We ran r²SCAN+rVV10 on amorphous Si55C35H10 at 2.130 g/cm³ (remark: a learned potential made the glass; this method failed its lab check; its conductivities tend to be low) and found that its thermal conductivity at 100 K from Allen-Feldman theory is 0.332 W/mK, its thermal conductivity at 150 K from Allen-Feldman theory is 0.487 W/mK, its thermal conductivity at 200 K from Allen-Feldman theory is 0.590 W/mK, its thermal conductivity at 250 K from Allen-Feldman theory is 0.658 W/mK, its thermal conductivity at 400 K from Allen-Feldman theory is 0.762 W/mK and its thermal conductivity at 500 K from Allen-Feldman theory is 0.793 W/mK.